DFT results

- ZrZn2Ge2 [Cmcm]: r2SCAN superconducting gap 0.062 meV, London penetration depth 63 nm, coherence length 1300 nm, Sommerfeld coefficient with phonon enhancement 5.0 mJ/(K² mol of formula units), states of both spins at Fermi level 0.30 per eV per atom, plasma energy 3.7 eV
- Th3P4-type La3Se4: r2SCAN superconducting gap 2.4 meV, gap spread 16 %, London penetration depth 160 nm, coherence length 6.4 nm, Sommerfeld coefficient with phonon enhancement 50 mJ/(K² mol of formula units), states of both spins at Fermi level 1.18 per eV per atom
- YRhSn [P-62m]: PBEsol + spin-orbit coupling superconducting gap 0.15 meV, gap spread 200 %, London penetration depth 78 nm, coherence length 320 nm, Sommerfeld coefficient with phonon enhancement 6.7 mJ/(K² mol of formula units), states of both spins at Fermi level 0.61 per eV per atom
- WRu3 [P-6m2]: PBEsol + spin-orbit coupling superconducting gap 1.0 meV, gap spread 27 %, London penetration depth 38 nm, coherence length 56 nm, Sommerfeld coefficient with phonon enhancement 18 mJ/(K² mol of formula units), states of both spins at Fermi level 1.06 per eV per atom
- Nb3SiC [Cmcm]: r2SCAN superconducting gap 0.18 meV, gap spread 47 %, London penetration depth 65 nm, coherence length 330 nm, Sommerfeld coefficient with phonon enhancement 7.5 mJ/(K² mol of formula units), states of both spins at Fermi level 0.44 per eV per atom
- La3Mg3Pt2Cu [P-62m]: PBEsol + spin-orbit coupling superconducting gap 0.10 meV, London penetration depth 78 nm, coherence length 450 nm, Sommerfeld coefficient with phonon enhancement 25 mJ/(K² mol of formula units), states of both spins at Fermi level 0.79 per eV per atom, plasma energy 3.1 eV
- Sr2AgIn3 [Cm]: r2SCAN superconducting gap 0.037 meV, London penetration depth 68 nm, coherence length 2000 nm, Sommerfeld coefficient with phonon enhancement 11 mJ/(K² mol of formula units), states of both spins at Fermi level 0.52 per eV per atom, plasma energy 3.4 eV
- Y4Rh9Ge5 [R-3m]: r2SCAN superconducting gap 0.13 meV, gap spread 69 %, London penetration depth 70 nm, coherence length 420 nm, Sommerfeld coefficient with phonon enhancement 31 mJ/(K² mol of formula units), states of both spins at Fermi level 0.49 per eV per atom
- CaNi2Ge2 [I4/mmm]: r2SCAN superconducting gap 0.057 meV, London penetration depth 44 nm, coherence length 1400 nm, Sommerfeld coefficient with phonon enhancement 9.8 mJ/(K² mol of formula units), states of both spins at Fermi level 0.58 per eV per atom, plasma energy 5.3 eV
- Mo2Si [I4/mcm]: r2SCAN superconducting gap 0.78 meV, gap spread 37 %, London penetration depth 53 nm, coherence length 71 nm, Sommerfeld coefficient with phonon enhancement 7.9 mJ/(K² mol of formula units), states of both spins at Fermi level 0.67 per eV per atom
- tetradymite-type Hf2PTe2: PBEsol + spin-orbit coupling superconducting gap 0.018 meV, London penetration depth 61 nm, coherence length 5000 nm, Sommerfeld coefficient with phonon enhancement 5.7 mJ/(K² mol of formula units), states of both spins at Fermi level 0.36 per eV per atom, plasma energy 3.8 eV
- L12 HfAl3: PBEsol + spin-orbit coupling superconducting gap 0.024 meV, London penetration depth 32 nm, coherence length 5600 nm, Sommerfeld coefficient with phonon enhancement 5.3 mJ/(K² mol of formula units), states of both spins at Fermi level 0.42 per eV per atom, plasma energy 7.1 eV